First-principles data

When Lu4Zr3O12 (P-1) is calculated with r2SCAN, the mean Bader basin volume (Lu) is 11.7 Å³, the mean Bader basin volume (Zr) is 10.3 Å³ and the mean Bader basin volume (O) is 13.6 Å³.
We ran r2SCAN on LaNiSn (P-62m, No. 189) and found that its mean Bader basin volume (La) is 22.2 Å³, its mean Bader basin volume (Ni) is 18.6 Å³ and its mean Bader basin volume (Sn) is 25.6 Å³.
When Cs4LiMn3Br12 (Im-3m) is calculated with r2SCAN+U+rVV10, the mean Bader basin volume (Cs) is 36.3 Å³, the mean Bader basin volume (Li) is 4.1 Å³, the mean Bader basin volume (Mn) is 11.7 Å³ and the mean Bader basin volume (Br) is 35.5 Å³.
When Rb2AuInI6 (P1, No. 1) is calculated with r2SCAN+rVV10, the mean Bader basin volume (Rb) is 31.1 Å³, the mean Bader basin volume (Au) is 34.4 Å³, the mean Bader basin volume (In) is 21.5 Å³ and the mean Bader basin volume (I) is 52.6 Å³.
We ran r2SCAN on LiSbTe3O12 (P2, No. 3) and found that its mean Bader basin volume (Li) is 3.1 Å³, its mean Bader basin volume (Sb) is 9.1 Å³, its mean Bader basin volume (Te) is 8.7 Å³ and its mean Bader basin volume (O) is 14.3 Å³.
When UTcS3 (Pnma, No. 62) is calculated with r2SCAN, the mean Bader basin volume (U) is 18.2 Å³, the mean Bader basin volume (Tc) is 14.2 Å³ and the mean Bader basin volume (S) is 19.9 Å³.
When LaAu3Ga2 (C2/m, No. 12) is calculated with r2SCAN, the mean Bader basin volume (La) is 22.2 Å³, the mean Bader basin volume (Au) is 23.4 Å³ and the mean Bader basin volume (Ga) is 16.1 Å³.
When CsScSnI6 (P312, No. 149) is calculated with r2SCAN+rVV10, the mean Bader basin volume (Cs) is 41.0 Å³, the mean Bader basin volume (Sc) is 11.5 Å³, the mean Bader basin volume (Sn) is 24.8 Å³ and the mean Bader basin volume (I) is 53.0 Å³.
We ran r2SCAN on AuPO4 (C2/c, No. 15) and found that its mean Bader basin volume (Au) is 19.2 Å³, its mean Bader basin volume (P) is 2.8 Å³ and its mean Bader basin volume (O) is 15.4 Å³.
We ran r2SCAN+U on CsMoF5 (C2/c) and found that its mean Bader basin volume (Cs) is 35.1 Å³, its mean Bader basin volume (Mo) is 10.7 Å³ and its mean Bader basin volume (F) is 16.6 Å³.
When SrY2F8 (C2, No. 5) is calculated with r2SCAN, the mean Bader basin volume (Sr) is 16.2 Å³, the mean Bader basin volume (Y) is 11.8 Å³ and the mean Bader basin volume (F) is 12.8 Å³.
We ran r2SCAN on AuZn15 (P-6m2, No. 187) and found that its mean Bader basin volume (Au) is 20.4 Å³ and its mean Bader basin volume (Zn) is 13.9 Å³.
We ran r2SCAN+rVV10 on Sr3Zn2Bi4 (C2/m, No. 12) and found that its mean Bader basin volume (Sr) is 21.5 Å³, its mean Bader basin volume (Zn) is 20.2 Å³ and its mean Bader basin volume (Bi) is 44.2 Å³.
We ran r2SCAN on PtAgZn4 (C2/m, No. 12) and found that its mean Bader basin volume (Pt) is 19.6 Å³, its mean Bader basin volume (Ag) is 17.6 Å³ and its mean Bader basin volume (Zn) is 12.5 Å³.
We ran r2SCAN+U+rVV10 on Mn2(TeO3)Br2 (P2_1/m, No. 11) and found that its mean Bader basin volume (Mn) is 10.9 Å³, its mean Bader basin volume (O) is 13.9 Å³, its mean Bader basin volume (Te) is 20.1 Å³ and its mean Bader basin volume (Br) is 33.1 Å³.
We ran r2SCAN on Y3Sc3IrSi2 (P-62m) and found that its mean Bader basin volume (Y) is 17.4 Å³, its mean Bader basin volume (Sc) is 13.0 Å³, its mean Bader basin volume (Ir) is 41.9 Å³ and its mean Bader basin volume (Si) is 35.2 Å³.
We ran r2SCAN+U+rVV10 on Rb2WCl6 (C2/m, No. 12) and found that its mean Bader basin volume (Rb) is 26.9 Å³, its mean Bader basin volume (W) is 12.8 Å³ and its mean Bader basin volume (Cl) is 29.6 Å³.
When Ba2FeNbO6 (P-3m1, No. 164) is calculated with r2SCAN+U, the mean Bader basin volume (Ba) is 21.9 Å³, the mean Bader basin volume (Fe) is 7.6 Å³, the mean Bader basin volume (Nb) is 8.8 Å³ and the mean Bader basin volume (O) is 13.0 Å³.
We ran r2SCAN on LiSnF5 (C2/c, No. 15) and found that its mean Bader basin volume (Li) is 3.1 Å³, its mean Bader basin volume (Sn) is 9.3 Å³ and its mean Bader basin volume (F) is 17.3 Å³.
When Zr2IrSi2 (C2/m) is calculated with r2SCAN, the mean Bader basin volume (Zr) is 14.6 Å³, the mean Bader basin volume (Ir) is 22.2 Å³ and the mean Bader basin volume (Si) is 16.6 Å³.
We ran r2SCAN on CaPdZn4 (F-43m, No. 216) and found that its mean Bader basin volume (Ca) is 12.3 Å³, its mean Bader basin volume (Pd) is 22.0 Å³ and its mean Bader basin volume (Zn) is 15.2 Å³.